{"compound": "AcMgSnBr", "space_group": "#166", "method": "r2SCAN+rVV10", "energy above hull [meV/atom]": 50, "cohesive energy [eV/atom]": 3.83, "density [g/cm³]": 5.73, "formation energy with spin-orbit coupling [eV/atom]": -1.171}
{"compound": "AcCO", "space_group": "C2/m", "method": "r²SCAN", "field gradient Vzz (Ac) [×10²¹ V/m²]": 10.7, "field gradient's asymmetry (Ac)": 0.28, "field gradient Vzz (C) [×10²¹ V/m²]": -6.63, "field gradient's asymmetry (C)": 0.01, "field gradient Vzz (O) [×10²¹ V/m²]": -0.60, "field gradient's asymmetry (O)": 0.35}
{"compound": "BaCaGa2", "space_group": "#123", "method": "r²SCAN", "nearest neighbours (Ga–Ga) [Å]": 2.94, "nearest neighbours (Ca–Ga) [Å]": 3.12, "nearest neighbours (Ba–Ga) [Å]": 3.61}
{"compound": "K2UO2Se2", "space_group": "#12", "method": "r²SCAN", "electron mass (along b) [m_e]": 3.5}